Calculated properties

At the r2SCAN level, Li4BaAs2 (R-3m) shows a cell volume V (hexagonal axes) of 431.5 Å³ and a number of formula units Z of 3.

According to r2SCAN+U, Al1 As1 Ni1 O5 (No. 62) has a cell volume V (Z = 4) of 344.3 Å³ and a volume per atom of 10.76 Å³.